Simulation summary

[r²SCAN+rVV10] BiInSe₃ [#160]: volume of the unit cell (hexagonal axes) = 407.7 Å³, number of formula units Z = 3, volume per atom = 27.18 Å³
[PET-OMAD-S (machine-learned potential)] ordered Sn₀.₂₅Ge₀.₇₅Se [#12]: volume of the unit cell = 362.1 Å³, number of atoms in the cell = 16